{"compound": "Ba2ScSnO6", "space_group": "Fm-3m", "method": "r²SCAN", "highest NQR line (O) [MHz]": 0.547}